CaIrZn11 (#12) was studied in DFT-r2SCAN, where its number of electrons in occupied 5d states per Ir atom equals 8.6, its occupied Ir 5d band center relative to the Fermi level equals -2.85 eV, its number of electrons in occupied 3d states per Zn atom equals 10 and its occupied Zn 3d band center relative to the Fermi level equals -7.71 eV.
B4NdRh4 (#137) was studied in DFT-r2SCAN, where its elastic modulus c11 equals 434 GPa, its elastic modulus c12 equals 140 GPa, its elastic modulus c13 equals 146 GPa, its elastic modulus c33 equals 402 GPa, its elastic modulus c44 equals 73.5 GPa and its elastic modulus c66 equals 104 GPa.
Within DFT-r2SCAN, IrCuAl2 (Cmme) is found to have an elastic modulus c11 of 366 GPa, an elastic modulus c12 of 109 GPa, an elastic modulus c13 of 113 GPa, an elastic modulus c22 of 359 GPa, an elastic modulus c23 of 111 GPa and an elastic modulus c33 of 343 GPa.
Within DFT-r2SCAN, Cu2HgMnS4 (I-42m) is found to have a Mn NQCC (absolute value) of 16.7 MHz, a highest-frequency Mn NQR line of 5.00 MHz, a S-site Vzz of 3.19 ×10²¹ V/m², a S NQCC (absolute value) of 5.35 MHz and a highest-frequency S NQR line of 2.68 MHz.
CaAuBi (F-43m) was studied in r2SCAN with spin–orbit coupling (remark: The undoped crystal's own electrons and holes change the coefficient by 10 μV/K or more up to 10²⁰ per cm³ at 300 K, up to 10²⁰ at 600 K and up to 10²⁰ at 900 K, and the second set's often at heavier doping and lower temperature too. Those values, of which some even have their sign reversed, hang on the overlap, and on giving electrons and holes the same relaxation time. r2SCAN can close a real gap. HSE06 gives these bands no gap), where its electrical conductivity per relaxation time σ/τ of the undoped material at 300 K equals 67 ×10¹⁸ per Ω m s, its electrical conductivity per relaxation time σ/τ of the undoped material at 600 K equals 67 ×10¹⁸ per Ω m s and its electrical conductivity per relaxation time σ/τ of the undoped material at 900 K equals 69 ×10¹⁸ per Ω m s.
Within SevenNet-l3i5 (machine-learned potential), Ba3Fe2GeO9 (#164) is found to have a lowest Γ-point phonon frequency excluding acoustic modes (imaginary reported as negative) of 101.3 1/cm.
Within DFT-r2SCAN, BaCa3Cu (#221) is found to have a fractional change in magnetic moment per fractional change in volume of 0.18 and a bulk modulus under hydrostatic loading of 20.0 GPa.
Within r2SCAN with HSE06 band edges, C on O's site in La2SiO5 (P21/c) (site 4e at 0.29 0.07 0.37) is found to have a transition level ε(+4/+3) measured from the VBM of 2.55 eV, a transition level ε(+4/+3) measured down from the CBM of 3.68 eV, a transition level ε(+3/+2) measured from the VBM of 3.01 eV, a transition level ε(+3/+2) measured down from the CBM of 3.23 eV, a transition level ε(-1/-2) measured from the VBM of 3.75 eV and a transition level ε(-1/-2) measured down from the CBM of 2.48 eV.
Li3O2 (#166) was studied in DFT-r2SCAN, where its electronic density of states near the Fermi level (within about 0.2 eV) equals 0.565 states/eV per atom.
Hg4S3Se3Zn2 (#156) ((0001) biaxial strain, ε = -2.25%) was studied in DFT-PBEsol, where its lowest Γ-point phonon frequency excluding acoustic modes (imaginary reported as negative) equals 15.82 1/cm.
Al2NNiZr3 (#227) was studied in DFT-r2SCAN (remark: metallic, and in good metals electrons carry most of the heat), where its Pugh's ductility index (B/G) equals 1.42, its speed of sound (longitudinal) equals 7.17 km s⁻¹, its transverse sound velocity equals 4.32 km s⁻¹, its average sound speed v_avg equals 4.78 km s⁻¹, its θD equals 571 K and its glass limit of κ_lat equals 1.4 W/m-K.
Within evGW@r2SCAN, As2CdK4 (#166) is found to have a computed VBM–CBM gap of 1.9 eV.
N-type conduction in S3Sb2 (#166) was studied in HSE06 with spin–orbit coupling, where its 300 K Seebeck coefficient when doped to 1e+18 carriers per cubic centimeter equals -352 μV K⁻¹, its 300 K Seebeck coefficient when doped to 1e+19 carriers per cubic centimeter equals -174 μV K⁻¹ and its 300 K Seebeck coefficient when doped to 1e+20 carriers per cubic centimeter equals -57 μV K⁻¹.
Within DFT-r2SCAN, B19 PtV is found to have a formation enthalpy of -0.6 eV per atom.
Within DFT-r2SCAN, chalcopyrite BeP2Sn is found to have a B0 of 79 GPa.
Within DFT-r2SCAN, GaNa3O8P2 (#12) is found to have an a-axis lattice constant of 8.367 Å, a b of 5.284 Å, a lattice parameter c of 6.990 Å, a density of 3.532 g/cc, a mean nearest-neighbour distance of 1.720 Å and a conventional-cell β of 90.63 degrees.